Calculated properties

Within PBEsol, AlCdPt6 (space group P4/mmm, No. 123) (lattice fixed to that of Pt6InAl) is found to have an electronic density of states near the Fermi level (within about 0.2 eV) of 0.789 states/eV per atom, a G_Hill of 75.02 GPa, a Young's modulus (Voigt–Reuss–Hill average) of 203.1 GPa, an elastic stiffness coefficient c11 of 292.0 GPa, an elastic stiffness coefficient c12 of 207.1 GPa and an elastic stiffness coefficient c13 of 195.8 GPa.
NiMoB2 (space group Pnma, No. 62) was studied in r2SCAN, where its crystallographic density D_x equals 7.93 g/cm³, its E_hull (compound itself excluded from the hull) equals 21 meV atom⁻¹, its energy of cohesion equals 6.06 eV/atom and its N(E_F) equals 0.23 per eV per atom.
monoclinic Y2O3 (space group C2/m) was studied in r2SCAN, where its magnetic moment equals 0.00 μB per atom.
Zn4Ni5Ti (space group P4/mmm, No. 123) was studied in r2SCAN (remark: metallic, and in good metals electrons carry most of the heat), where its K/G equals 2.83, its longitudinal acoustic velocity equals 5.44 km/s, its shear wave velocity equals 2.67 km/s, its Debye velocity equals 3.00 km/s, its Debye temperature equals 391 K and its glass limit of κ_lat equals 1.2 W/(m·K).